| crystal | symmetry | system | theory | remark | result |
|---|---|---|---|---|---|
| NbTaMg2Ca2N6 | C2 | 1 + 1 superlattice | PBEsol | - | hole mass (harmonic mean over directions) 0.577 m_e |
| LiRb5O2Te | P4/mmm | Ni-on-Li substitution (Ni_{Li}) | r2SCAN+rVV10 with HSE06 band edges | further charges may be stable; Its formation energy is below zero at every Fermi level, so either the crystal takes up this defect in bulk, or a competing phase that would limit it isn't listed | zero phonon line (hole capture at charge 0) 1.35 eV; relaxation energy (hole capture at charge 0) 0.53 eV; mean phonon energy (hole capture at charge 0) 57 meV; lower bound on the Huang Rhys factor (hole capture at charge 0) 9.3; classical barrier to nonradiative capture (hole capture at charge 0) 0.32 eV; emission peak if radiative (hole capture at charge 0) 0.82 eV |
| TiIrZnAl | F-43m | electrons | HSE06+SOC | - | Seebeck coefficient at 600 K (doping 1e+18 per cm³) -540 μV/K; Seebeck coefficient at 600 K (doping 1e+19 per cm³) -529 μV/K; Seebeck coefficient at 600 K (doping 1e+20 per cm³) -335 μV/K; Seebeck coefficient at 600 K (doping 1e+21 per cm³) -156 μV/K |
| ZrGeO4 | I4_1md | - | MS1 | - | electron effective mass 0.38 electron masses |
| AgTaO3 | R3c | holes | HSE06+SOC | - | Seebeck coefficient at 300 K (doping 1e+18 per cm³) 769 μV/K; Seebeck coefficient at 300 K (doping 1e+19 per cm³) 570 μV/K; Seebeck coefficient at 300 K (doping 1e+20 per cm³) 374 μV/K; Seebeck coefficient at 300 K (doping 1e+21 per cm³) 187 μV/K |
| Al7Cu16Er6 | Fm-3m | - | r²SCAN | 4f moments left out | magnetic moment 0.00 μB per atom |
| C11H14N2O4 | P-1 | - | r2SCAN+SOC | - | valence spin splitting 0.00 meV; valence spin splitting coefficient α 0.00 eV Å; conduction spin splitting 0.00 meV; conduction spin splitting coefficient α 0.00 eV Å |
| Pd13Sn9 | P3121 | - | r²SCAN | - | shear modulus 37 GPa; Young's modulus 102 GPa |
| AlGaSe3 | Cmc2_1 | - | r²SCAN | - | refractive indices for light polarised (along a) 2.672; refractive indices for light polarised (along b) 2.347; refractive indices for light polarised (along c) 2.785 |
| GaInCu2Se4 | I-42m | - | r2SCAN+SOC | The undoped crystal's own electrons and holes change the coefficient by 10 μV/K or more up to 10¹⁹ per cm³ at 300 K, up to 10¹⁹ at 600 K and up to 10²⁰ at 900 K, and the second set's often at heavier doping and lower temperature too. Those values, of which some even have their sign reversed, hang on the gap, and on giving electrons and holes the same relaxation time. r2SCAN usually makes a gap too narrow. HSE06 gives these bands a gap of 0.78 eV | undoped Seebeck coefficient (a, 300 K) -128 μV/K; undoped Seebeck coefficient (a, 600 K) -80 μV/K; undoped Seebeck coefficient (a, 900 K) -70 μV/K; undoped Seebeck coefficient (c, 300 K) -138 μV/K; undoped Seebeck coefficient (c, 600 K) -92 μV/K; undoped Seebeck coefficient (c, 900 K) -80 μV/K |
| C22H32S4 | P-1 | - | r2SCAN+rVV10 | - | elastic constant (C44) 4.6 GPa; elastic constant (C55) 12.5 GPa; elastic constant (C66) 4.8 GPa; elastic constant (C14) 0.0 GPa; elastic constant (C15) 4.3 GPa; elastic constant (C16) 1.6 GPa |
| NbMoS4 | Pmmn | - | r2SCAN+D3(BJ) | - | density of states within about 0.4 eV of the Fermi level 0.482 states/eV per atom |
| CuBi5S8 | C2 | - | r²SCAN | signs depend on the cell's orientation | piezoelectric strain coefficient (d34) 3.7 pC/N; piezoelectric strain coefficient (d36) -6.7 pC/N |
| RbLaGeC4N8 | I-4 | - | r²SCAN | - | field gradient Vzz (Rb) 1.69 ×10²¹ V/m²; field gradient's asymmetry (Rb) 0.00; quadrupole coupling size (Rb) 5.47 MHz; highest NQR line (Rb) 2.74 MHz; field gradient Vzz (La) 5.31 ×10²¹ V/m²; field gradient's asymmetry (La) 0.00 |
| Mg3Cd2O6H2 | P-3m1 | - | r2SCAN+rVV10 | - | electron mass (in the ab plane) 0.33 m_e; electron mass (along c) 0.55 m_e |
| cubic perovskite BaLiH3 | - | - | r²SCAN | - | electron Frohlich coupling 1.07; electron polaron binding 127 meV; electron polaron mass 0.52 m_e; hole Frohlich coupling 1.07; hole polaron binding 127 meV; hole polaron mass 0.51 m_e |
| Np2Br3Cl3 | P-6 | - | r2SCAN+rVV10 | - | energy above hull 0.0 meV/atom; cohesive energy 4.52 eV/atom; density 6.24 g/cm³ |
| Cu3Na2Ge4O12 | P-1 | at 300 K | r²SCAN | - | median speed (heat carriers along the best direction) 2.0 km/s; median lifetime (heat carriers along the best direction) 6.2 ps |
| Sn3InNaGe2 | P2_12_12 | temperature: 300, bands: hse06, carriers: electrons, doping: 19 | strained cells' levels (r2SCAN, without spin-orbit coupling) | - | electrons' deformation potential 2.9 eV |
| Ga3Pt9B4 | P-62c | - | r²SCAN | - | absorption of a small sphere in water (400 to 700 nm) 13 μm²/μm³; absorption of a small sphere in water (700 to 1350 nm) 5.5 μm²/μm³ |
| KGeO | I4/mmm | on the lattice of RbGeO | PBEsol | - | density of states within about 0.2 eV of the Fermi level 0.227 states/eV per atom |
| Li2NaF3 | Immm | - | r²SCAN | - | lowest optical phonon at the zone centre (negative if imaginary) 21.07 cm⁻¹; mean electronic relative permittivity 1.888; long-wavelength refractive index (mean over directions) 1.374 |
| Ir5Mo4V | P4/mmm | - | r²SCAN | - | permittivity at 633 nm (ε1) 3.9; permittivity at 633 nm (ε2) 34 |
| GaIrY | Pnma | - | r²SCAN | - | mean Bader basin volume (Y) 14.6 Å³; mean Bader basin volume (Ir) 26.7 Å³; mean Bader basin volume (Ga) 15.5 Å³ |